Simulation summary

compound  space group  functional  remark  result
Co$_3$Te$_8$  #148  r2SCAN meta-GGA  -  states at Fermi level with spin-orbit coupling 0.19 per eV per atom
ScSb(100) [Fm$\bar{3}$m]/PbTiO$_3$(210) [P4mm]  -  r²SCAN+rVV10 with HSE06 band edges  this method failed a lab check: a barrier's change between two metals on one substrate  electron barrier 0.38 eV; hole barrier 2.48 eV